compound	symmetry	functional	remark	result
Ga2AsSb	Cm	r2SCAN+D4	-	volume of the unit cell (16 atoms) 405.4 Å³
MoZr2Ba3O9	C2/m	r2SCAN+U	-	volume of the unit cell 433.8 Å³; number of atoms in the cell 30; volume per atom 14.46 Å³
Li2BiSbF12	P-1	PBE	doubtful	unit cell volume (Z = 1) 232.6 Å³
WIn2B2	Imm2	PBEsol	-	unit cell volume (10 atoms) 154.0 Å³
TiW	R3	PBEsol	-	unit cell volume (hexagonal axes, 24 atoms) 382.3 Å³; volume per atom 15.93 Å³
Ti2Li3B6	P-6m2	r2SCAN	-	conventional cell volume 118.2 Å³; number of formula units Z 1
C40 TaSi2	P6422	revTPSS	-	unit cell volume 128.1 Å³; number of formula units Z 3
Ga4SrBa	P2/m	r2SCAN	-	cell volume V 164.0 Å³; number of formula units Z 1
MgMoPt	F-43m	r2SCAN	-	conventional cell volume 220.4 Å³; number of formula units Z 4
Mo7Se8	P31	r2SCAN	-	conventional cell volume (Z = 3) 948.1 Å³
AgCd3Ta6	Amm2	PET-MAD-S 1.6 (machine-learned potential)	-	unit-cell volume 371.3 Å³; number of formula units Z 2; volume per atom 18.56 Å³
Pb3NbPO8	R3m	rev-vdW-DF2	-	volume of the conventional unit cell (hexagonal axes) 583.7 Å³; number of formula units Z 3